CsPrPdO3 (space group C2/m); HSE; unit cell volume (24 atoms): 426.0 Å³; volume per atom: 17.75 Å³
rhombohedral trinickel diselenide (space group R32, rhombohedral); r²SCAN; unit cell volume (hexagonal axes): 222.9 Å³; number of atoms in the cell: 15; volume per atom: 14.86 Å³
monoclinic Ag1 K1 P1 Rb1 (space group P2₁/m, monoclinic); r²SCAN+rVV10; unit cell volume (8 atoms): 231.1 Å³
trigonal Al5 As1 In1 Sb5 (space group P3m1, trigonal); HSE; unit cell volume: 350.1 Å³; number of atoms in the cell: 12
Mg6Ti2NbPb3 (space group C2/m); OFR2; unit cell volume (24 atoms): 480.5 Å³
trigonal Al1 Cu1 F6 Rb1 (space group P312, trigonal); MS-B86bl; unit cell volume: 149.4 Å³; number of atoms in the cell: 9
orthorhombic Hg3 Mg2 Se1 Te4 (space group Immm, orthorhombic); GGA-PBEsol; unit cell volume: 515.6 Å³; number of formula units Z: 2
cubic Fe1 Ni2 Ru1 (space group Fm3̄m, cubic); GGA-PBE (remark: not the ground state; doubtful); unit cell volume: 193.1 Å³; number of atoms in the cell: 16; volume per atom: 12.07 Å³
hexagonal Bi1 S2 Ta1 (space group P6̄m2, hexagonal); r²SCAN+rVV10; unit cell volume (Z = 1): 85.92 Å³
Ag3TlGa2Te6 (space group I-4); r²SCAN; unit cell volume: 1546 Å³; number of formula units Z: 4
monoclinic Mn5 Sc2 (space group C2, monoclinic); r²SCAN; unit cell volume: 1410 Å³; number of formula units Z: 12
Heusler NbRu2Ga (space group Fm-3m); vdW-DF-cx; unit cell volume (Z = 4): 233.7 Å³; volume per atom: 14.61 Å³